{"compound": "orthorhombic ZrSn2O6 (zirconium tin oxide)", "space_group": "Pbcn", "method": "r2SCAN, Reuss's bound at 300 K", "r2SCAN Reuss-averaged bulk modulus at 300 K [GPa]": 185.5}